Within DFT (r2SCAN), Ca2Ni2Zn3 (C2/m) is found to have an interband imaginary permittivity ε″ at 0.5 eV of 94, an interband imaginary permittivity ε″ at 0.75 eV of 52, an interband imaginary permittivity ε″ at 1 eV of 28, an interband imaginary permittivity ε″ at 1.25 eV of 18, an interband imaginary permittivity ε″ at 1.5 eV of 13 and an interband imaginary permittivity ε″ at 2 eV of 11.

Within DFT (r2SCAN), tetragonal RhPd2Pt (P4/mmm) is found to have an interband imaginary permittivity ε″ at 3 eV of 12 and an interband imaginary permittivity ε″ at 5 eV of 4.5.

monoclinic LaZn3Ge2 (C2/m) was studied in DFT (r2SCAN), where its interband imaginary permittivity ε″ at 3 eV equals 23 and its interband imaginary permittivity ε″ at 5 eV equals 7.8.

Within DFT (r2SCAN), tetragonal Fe2Ir3Zn (P4/mmm) is found to have an interband imaginary permittivity ε″ at 3 eV of 23 and an interband imaginary permittivity ε″ at 5 eV of 7.8.